Computed values

* monoclinic HfO2 in P21/c, titanium substitutional on hafnium: DFT-HSE06 net magnetic moment of the defect with charge +1 1 μB, net magnetic moment of the defect with charge 0 0 μB, net magnetic moment of the defect with charge -1 1 μB, net magnetic moment of the defect with charge -2 2 μB
* HfZrO4 in Pc, Ga on Hf's site next to Si on Hf's site, an ordered alloy: DFT-HSE06 net magnetic moment of the defect with charge 0 1 μB, net magnetic moment of the defect with charge -1 0 μB
* alpha-Al2O3 in R-3c, F on O's site next to a vacancy of Al: DFT-HSE06 (remark: F_O–v_Al(+3) can rearrange into a lower defect; the host may rearrange around F_O–v_Al(+3); another spin is within 0.1 eV) net magnetic moment of the defect with charge +3 1 μB